Simulation summary

compound & space group & method & result \\
\hline
GaAlO3 & R3m & LDA & unit cell volume (hexagonal axes, Z = 3) 141.6 Å³ \\
C10H10ClNO3 & P21 & r²SCAN+rVV10 & unit cell volume (50 atoms) 466.5 Å³ \\
BeSrAsH & P3m1 & r²SCAN-L & unit cell volume 65.17 Å³; number of atoms in the cell 4 \\
Sb$_2$FeGaO$_6$ & R3 & SevenNet-0 (machine-learned potential) & unit cell volume (hexagonal axes) 392.1 Å³; number of atoms in the cell 30 \\
marcasite-type FeSe2 & Pnnm & PBEsol & unit cell volume (6 atoms) 95.49 Å³ \\
ordered PbZr$_{0.5}$Ti$_{0.5}$O$_3$ & Amm2 & SevenNet-l3i5+D3(BJ) (machine-learned potential) & unit cell volume (20 atoms) 279.6 Å³; volume per atom 13.98 Å³ \\
PbBaFr$_2$F$_6$ & R3 & N12 & unit cell volume (hexagonal axes, Z = 3) 713.6 Å³ \\
InNi5 & P-62m & PBEsol & unit cell volume 70.86 Å³; number of atoms in the cell 6 \\
RbY2BiAl2Ti2O12 & Cm & r2SCAN & unit cell volume (40 atoms) 450.8 Å³; volume per atom 11.27 Å³ \\
MoW$_2$Ge$_6$ & C222 & PBE & unit cell volume (18 atoms) 278.2 Å³; volume per atom 15.46 Å³ \\
YScTaNbO8 & P2 & PBEsol & unit cell volume (12 atoms) 143.6 Å³; volume per atom 11.96 Å³ \\
Co2TiRuSi8 & Pmm2 & MACE-MPA-0 (machine-learned potential) & unit cell volume (Z = 1) 170.5 Å³; volume per atom 14.21 Å³ \\